rhombohedral ScNbZn17 in R3m, #160
functional: r2SCAN meta-GGA
energy above the convex hull: 46 meV atom⁻¹
cohesive energy Ec: 1.98 eV atom⁻¹
electronic DOS g(EF): 0.26 per eV per atom
Sommerfeld parameter γ from the bare DOS at EF: 11.6 mJ/(mol K²)
ρ: 7.50 g/cm^3

hexagonal Sc2ZrAl6 in P6/mmm, #191
functional: r2SCAN meta-GGA
energy above the convex hull: 51 meV atom⁻¹
cohesive energy Ec: 4.43 eV atom⁻¹
electronic DOS g(EF): 0.30 per eV per atom
Sommerfeld parameter γ from the bare DOS at EF: 6.48 mJ/(mol K²)
ρ: 3.50 g/cm^3

orthorhombic Y6CoBi2 in Imm2, #44
functional: r2SCAN+rVV10
energy above the convex hull: 13 meV atom⁻¹
cohesive energy Ec: 4.58 eV atom⁻¹
electronic DOS g(EF): 0.47 per eV per atom
Sommerfeld parameter γ from the bare DOS at EF: 9.90 mJ/(mol K²)
ρ: 6.71 g/cm^3
formation energy E_f calculated with spin–orbit coupling (SOC): -0.543 eV atom⁻¹

tetragonal Mg3Zn2In in P4/mmm, #123
functional: r2SCAN meta-GGA
energy above the convex hull: 64 meV atom⁻¹
cohesive energy Ec: 1.83 eV atom⁻¹
electronic DOS g(EF): 0.33 per eV per atom
Sommerfeld parameter γ from the bare DOS at EF: 4.62 mJ/(mol K²)
ρ: 4.59 g/cm^3

trigonal Ca2LuSe3 in P-3m1, #164
functional: r2SCAN meta-GGA
energy above the convex hull: 18 meV atom⁻¹
cohesive energy Ec: 4.81 eV atom⁻¹
electronic DOS g(EF): 0.22 per eV per atom
Sommerfeld parameter γ from the bare DOS at EF: 3.12 mJ/(mol K²)
ρ: 5.57 g/cm^3

orthorhombic TaNi6Zn5 in Cmmm, #65
functional: r2SCAN meta-GGA
energy above the convex hull: 35 meV atom⁻¹
cohesive energy Ec: 3.84 eV atom⁻¹
electronic DOS g(EF): 0.39 per eV per atom
Sommerfeld parameter γ from the bare DOS at EF: 11.0 mJ/(mol K²)
ρ: 9.88 g/cm^3
formation energy E_f calculated with spin–orbit coupling (SOC): -0.237 eV atom⁻¹

Co2Zn in Cmcm
functional: r2SCAN meta-GGA
energy above the convex hull: 86 meV atom⁻¹
cohesive energy Ec: 3.59 eV atom⁻¹
electronic DOS g(EF): 0.66 per eV per atom
Sommerfeld parameter γ from the bare DOS at EF: 4.65 mJ/(mol K²)
ρ: 8.67 g/cm^3

orthorhombic Cu5Au7Sn in Imm2, #44
functional: r2SCAN meta-GGA
energy above the convex hull: 71 meV atom⁻¹
cohesive energy Ec: 3.58 eV atom⁻¹
electronic DOS g(EF): 0.28 per eV per atom
Sommerfeld parameter γ from the bare DOS at EF: 8.5 mJ/(mol K²)
ρ: 14.36 g/cm^3
formation energy E_f calculated with spin–orbit coupling (SOC): 0.005 eV atom⁻¹

orthorhombic Ti4NiGa3 in Pmm2, #25
functional: r2SCAN meta-GGA
energy above the convex hull: 96 meV atom⁻¹
cohesive energy Ec: 4.43 eV atom⁻¹
electronic DOS g(EF): 0.73 per eV per atom
Sommerfeld parameter γ from the bare DOS at EF: 13.76 mJ/(mol K²)
ρ: 6.20 g/cm^3

La6CuSe5 in C2/m
functional: r2SCAN+rVV10
energy above the convex hull: 20 meV atom⁻¹
cohesive energy Ec: 5.48 eV atom⁻¹
electronic DOS g(EF): 0.56 per eV per atom
Sommerfeld parameter γ from the bare DOS at EF: 16.0 mJ/(mol K²)
ρ: 6.35 g/cm^3

triclinic Zr6Pd5Pt in P-1, #2
functional: r2SCAN meta-GGA
energy above the convex hull: 77 meV atom⁻¹
cohesive energy Ec: 5.72 eV atom⁻¹
electronic DOS g(EF): 0.75 per eV per atom
Sommerfeld parameter γ from the bare DOS at EF: 21.4 mJ/(mol K²)
ρ: 9.47 g/cm^3
formation energy E_f calculated with spin–orbit coupling (SOC): -0.688 eV atom⁻¹

Mg3Pd2Ag2 in C2/m
functional: r2SCAN meta-GGA
energy above the convex hull: 35 meV atom⁻¹
cohesive energy Ec: 3.17 eV atom⁻¹
electronic DOS g(EF): 0.27 per eV per atom
Sommerfeld parameter γ from the bare DOS at EF: 4.48 mJ/(mol K²)
ρ: 7.16 g/cm^3

Rb4AgNp3O12 in Im-3m
functional: r2SCAN+U
energy above the convex hull: 17 meV atom⁻¹
electronic DOS g(EF): 0.16 per eV per atom
Sommerfeld parameter γ from the bare DOS at EF: 7.6 mJ/(mol K²)
ρ: 7.03 g/cm^3
DOS at EF with SOC: 0.19 per eV per atom

orthorhombic Nb12InSn3 in Pmmm, #47
functional: r2SCAN meta-GGA
energy above the convex hull: 11 meV atom⁻¹
cohesive energy Ec: 5.77 eV atom⁻¹
electronic DOS g(EF): 1.43 per eV per atom
Sommerfeld parameter γ from the bare DOS at EF: 53.8 mJ/(mol K²)
ρ: 8.82 g/cm^3
formation energy E_f calculated with spin–orbit coupling (SOC): -0.182 eV atom⁻¹

HfZr6Zn5 in Immm
functional: r2SCAN meta-GGA
energy above the convex hull: 76 meV atom⁻¹
cohesive energy Ec: 4.18 eV atom⁻¹
electronic DOS g(EF): 0.72 per eV per atom
Sommerfeld parameter γ from the bare DOS at EF: 20.4 mJ/(mol K²)
ρ: 7.62 g/cm^3
formation energy E_f calculated with spin–orbit coupling (SOC): -0.197 eV atom⁻¹

rhombohedral Ba2Sr2Zn3 in R-3m, #166
functional: r2SCAN meta-GGA
energy above the convex hull: 61 meV atom⁻¹
cohesive energy Ec: 1.84 eV atom⁻¹
electronic DOS g(EF): 0.90 per eV per atom
Sommerfeld parameter γ from the bare DOS at EF: 14.91 mJ/(mol K²)
ρ: 4.25 g/cm^3

La6Ir2Pt in P-31m
functional: r2SCAN meta-GGA
energy above the convex hull: 34 meV atom⁻¹
cohesive energy Ec: 5.56 eV atom⁻¹
electronic DOS g(EF): 0.76 per eV per atom
Sommerfeld parameter γ from the bare DOS at EF: 16.11 mJ/(mol K²)
ρ: 7.70 g/cm^3
formation energy E_f calculated with spin–orbit coupling (SOC): -0.701 eV atom⁻¹

Gd2PtAl4Ge2 in I4/mmm
functional: r2SCAN meta-GGA
energy above the convex hull: 0.0 meV atom⁻¹
cohesive energy Ec: 4.80 eV atom⁻¹
electronic DOS g(EF): 0.34 per eV per atom
Sommerfeld parameter γ from the bare DOS at EF: 7.20 mJ/(mol K²)
ρ: 7.23 g/cm^3
formation energy E_f calculated with spin–orbit coupling (SOC): -0.820 eV atom⁻¹

DyMnSn2 in Pbam
functional: r2SCAN meta-GGA
energy above the convex hull: 0.0 meV atom⁻¹
electronic DOS g(EF): 0.48 per eV per atom
Sommerfeld parameter γ from the bare DOS at EF: 4.48 mJ/(mol K²)
ρ: 8.22 g/cm^3
net magnetic moment excluding 4f moments: 3.74 μB per formula unit
formation energy E_f calculated with spin–orbit coupling (SOC): -0.495 eV atom⁻¹

V6Al2C in Immm
functional: r2SCAN meta-GGA
energy above the convex hull: 90 meV atom⁻¹
cohesive energy Ec: 5.07 eV atom⁻¹
electronic DOS g(EF): 0.40 per eV per atom
Sommerfeld parameter γ from the bare DOS at EF: 8.46 mJ/(mol K²)
ρ: 5.28 g/cm^3

orthorhombic AmPt in Cmcm, #63
functional: r2SCAN meta-GGA
energy above the convex hull: 0.0 meV atom⁻¹
cohesive energy Ec: 5.00 eV atom⁻¹
electronic DOS g(EF): 1.28 per eV per atom
Sommerfeld parameter γ from the bare DOS at EF: 6.06 mJ/(mol K²)
ρ: 15.43 g/cm^3
formation energy E_f calculated with spin–orbit coupling (SOC): -1.032 eV atom⁻¹

hexagonal ZrCu2Zn9 in P6/mmm, #191
functional: r2SCAN meta-GGA
energy above the convex hull: 65 meV atom⁻¹
cohesive energy Ec: 2.36 eV atom⁻¹
electronic DOS g(EF): 0.26 per eV per atom
Sommerfeld parameter γ from the bare DOS at EF: 7.4 mJ/(mol K²)
ρ: 7.79 g/cm^3

tetragonal YCu2F8 in I422, #97
functional: r2SCAN meta-GGA
energy above the convex hull: 93 meV atom⁻¹
cohesive energy Ec: 4.36 eV atom⁻¹
electronic DOS g(EF): 0.59 per eV per atom
Sommerfeld parameter γ from the bare DOS at EF: 15.4 mJ/(mol K²)
ρ: 4.24 g/cm^3

tetragonal La2Pt3AlSi4 in P-4m2, #115
functional: r2SCAN meta-GGA
energy above the convex hull: 16 meV atom⁻¹
cohesive energy Ec: 5.81 eV atom⁻¹
electronic DOS g(EF): 0.34 per eV per atom
Sommerfeld parameter γ from the bare DOS at EF: 8.0 mJ/(mol K²)
ρ: 9.05 g/cm^3
formation energy E_f calculated with spin–orbit coupling (SOC): -1.092 eV atom⁻¹